Calculated properties

We ran PET-MAD-S 1.6 (machine-learned potential) on HfN (P6_3/mmc, #194) and found that its cell volume is 47.97 Å³ and its number of formula units Z is 2. When NbNi14Ge (P4/mmm, #123) is calculated with r2SCAN, the unit cell volume is 177.0 Å³ and the number of atoms in the cell is 16.